Simulation summary

Compound & Symmetry & measured & Functional & Remark & Enthalpy of formation [eV atom⁻¹] \\
\hline
intermetallic Sr2LaIr & P3m1, #156 & - & r²SCAN & - & -0.35 \\
nickel magnesium arsenide (Ni5MgAs) & P4/mmm, #123 & - & LAK & doubtful: it includes the strain energy of another functional's geometry & -0.07 \\
K2H2Te & C2/c, #15 & - & DFT-LDA & - & -0.70 \\
barium tin fluoride (Ba4SnF10) & I4/m, #87 & - & BLYP & doubtful: it includes the strain energy of another functional's geometry & -3.84 \\
Pd5TeSe8 & Cm, #8 & - & r²SCAN & - & -0.23 \\
PdAl & Pnma & PdAl (phase not stated): formation enthalpy -180 kJ/mol & optB88-vdW & doubtful: it includes the strain energy of another functional's geometry & -0.76 \\
sodium cobalt fluoride (NaCoF4) & P21/c, #14 & - & r2SCAN+U & - & -2.49 \\
GaAlNAs & Pmn21, #31 & - & vdW-DF-C09 & doubtful: it includes the strain energy of another functional's geometry & -0.44 \\
In4ICl3 & Cmmm, #65 & - & r2SCAN+rVV10 & - & -0.79 \\
PdSe & P42/mbc & - & optB86b-vdW & - & -0.30 \\
calcium iridium oxide (Ca2Ir2O7) & Fd-3m, #227 & - & r²SCAN & - & -1.79 \\
V2CGe & P63/mmc & - & SOGGA11 & - & -0.68 \\